* CeCu₂In [Fm3̄m, #225]: r2SCAN (remark: the magnetic order is undecided) net moment per formula unit 0.87 μB
* ScNiSn [Pnma, #62]: r2SCAN magnetic moment 0.00 μB/formula unit
* CuSeS [Pmn2₁, #31]: r2SCAN total magnetic moment 0.00 μB per formula unit
* CuTa₃O₈ [P6̄2m, #189]: r2SCAN magnetic moment per formula unit 0.00 μB
* GaAlTiO5 [Pnma]: r2SCAN total spin moment per formula unit 0.00 μB
* Ca₁₂Fe₈Zr₈GeSi₃O₄₈ [I4̄, #82]: r2SCAN+U total spin moment per formula unit 0.00 μB
* VZr₂S₃Se₃ [P3m1, #156]: TASK (remark: another spin order may be lower) total magnetization per formula unit 1.03 Bohr magnetons
* La₃CSb [P6₃/mmc, #194]: r2SCAN magnetic moment 1.03 μB/formula unit
* Co₃Ni₂Pd [P3̄m1, #164]: PBE (remark: another spin order may be lower) magnetic moment per formula unit 6.75 μB
* Ti₃Nb₂In₃ [Immm, #71]: r2SCAN net moment 0.00 μB/formula unit
* C-type Pu₂O₃: r2SCAN+U magnetic moment 10.0 μB per formula unit
* Al₄SiO₇ [Pmn2₁, #31]: r2SCAN total magnetic moment 0.00 μB/formula unit
* C₈H₂₈F₁₀N₄O₂Ti₂ [P2₁/c, #14]: MS0 (remark: not the ground state) net moment 0.00 μB/formula unit
* LaNiO6I [P312]: BLYP (remark: other calculations of this phase find no net moment) total magnetic moment 2.00 μB per formula unit
* CsRb₂TlAt₄ [P4/mmm, #123]: r2SCAN+rVV10 total spin moment 0.00 μB/formula unit
* La5RuTe4 [C2/m]: r2SCAN total magnetic moment 0.00 μB per formula unit
* K₁₆LiV₈Mn₇H₄₈ [Fm3̄m, #225]: r2SCAN+rVV10 total magnetic moment 46.00 μB per formula unit
* Eu₂YbAsCl₃ [P4/mmm, #123]: r2SCAN+rVV10 total magnetization per formula unit 14.0 Bohr magnetons
* Na₂AuAs [Cmcm, #63]: r2SCAN total magnetic moment 0.00 μB per formula unit
* FePt2Ni [P4/mmm]: PBEsol total spin moment 4.79 μB/formula unit
* RbFeS₂ [Immm, #71]: r2SCAN+rVV10 total magnetic moment 0.00 μB/formula unit
* ZrAu₂ [I4/mmm, #139]: r2SCAN+rVV10 (remark: in its own antiferromagnetic order) total magnetic moment 0.00 μB/formula unit
* Y₄CoAl [F4̄3m, #216]: r2SCAN total spin moment 0.01 μB/formula unit
* Cd5TeS4 [I-4]: HSE06+D3 magnetic moment 0.00 μB/formula unit